DFT results

With r2SCAN, we obtain for LiSb3O8 in C2/m an average distance from the Sb site to the atoms in its nearest-neighbour shell of 1.932 angstrom.